Calculated properties

compound  space group  functional  result
orthorhombic InBiBa2Se5  Cmc21, orthorhombic  HSE06+D3  volume of the unit cell (36 atoms) 1044 Å³
tetragonal W12Al2Nb  I4/m, tetragonal  r²SCAN+SOC  unit-cell volume 476.7 Å³; number of formula units Z 2
cubic InLa3S  Pm-3m, cubic  r2SCAN  unit cell volume (Z = 1) 167.3 Å³
trigonal Ti2WSiC4  P3m1, trigonal  r²SCAN+rVV10  unit cell volume 98.15 Å³; number of atoms in the cell 8
Cu2HgSnTe4  Aem2  PBEsol  conventional cell volume 944.2 Å³; number of atoms in the cell 32
monoclinic AgNaBeSiSe4  C2, monoclinic  HSE06  unit cell volume (48 atoms) 1106 Å³
Zn4PtSeTe4  P4mm  PET-MAD-S 1.6 (machine-learned potential)  unit cell volume (10 atoms) 241.1 Å³
rhombohedral Th2TeI2  R-3m, rhombohedral  PBE  unit cell volume (hexagonal axes) 553.4 Å³; number of formula units Z 3; volume per atom 36.89 Å³
monoclinic Ti3Cu2O8  C2/m, monoclinic  r2SCAN  volume of the unit cell 283.3 Å³; number of atoms in the cell 26; volume per atom 10.89 Å³
trigonal Hg2MgRb3Cl9  P-3m1, trigonal  r²SCAN+rVV10  unit-cell volume 411.3 Å³; number of atoms in the cell 15
orthorhombic Pt2Ir  Immm, orthorhombic  PET-OMat-S (machine-learned potential)  conventional cell volume (Z = 2) 91.38 Å³
orthorhombic TaBa2As3  Cmcm, orthorhombic  r2SCAN  volume of the unit cell 688.3 Å³; number of atoms in the cell 24; volume per atom 28.68 Å³
tetragonal ZrHf4N5  I4/m, tetragonal  r2SCAN  unit cell volume 232.0 Å³; number of atoms in the cell 20
rhombohedral Pt6SbAsTe2  R3m, rhombohedral  r2SCAN  cell volume V (hexagonal axes) 616.8 Å³; number of formula units Z 3
trigonal Sn2Ag3AuNi6  P3m1, trigonal  r2SCAN  cell volume (Z = 1) 190.1 Å³
cubic SiIn  Fm-3m, cubic  LDA  unit cell volume 167.1 Å³; number of formula units Z 4
hexagonal IrLu3La6  P63/mmc, hexagonal  r2SCAN  unit cell volume (Z = 2) 667.2 Å³
monoclinic NbSc2  C2/m, monoclinic  r2SCAN  cell volume (12 atoms) 262.8 Å³
tetragonal MnO  P42/mnm, tetragonal  PBE  cell volume (Z = 4) 107.8 Å³; volume per atom 13.47 Å³
cubic Laves phase Ir2Ca  -  PBE  volume of the unit cell 435.9 Å³; number of atoms in the cell 24
Si3C5  P3m1  GFN1-xTB (tight binding)  unit-cell volume 79.44 Å³; number of atoms in the cell 8
orthorhombic AlMnCa2O5  Ima2, orthorhombic  r2SCAN  cell volume V (36 atoms) 428.4 Å³; volume per atom 11.90 Å³
triclinic TaMgNa3O5  P-1, triclinic  r²SCAN+rVV10  volume of the unit cell (20 atoms) 222.8 Å³
monoclinic Ge2V3O8  P21/c, monoclinic  PBE+U  cell volume V (Z = 2) 315.1 Å³